Calculated properties

Crystal & Symmetry & Method & Result \\
\hline
Tl4Cu3Br10 & No. 139 & r²SCAN+rVV10 & unit-cell volume (34 atoms) 923.8 Å³ \\
dialuminium titanium pentaoxide & No. 62 & DFT (r2SCAN) & volume of the conventional unit cell 309.8 Å³; number of atoms in the cell 32; volume per atom 9.680 Å³ \\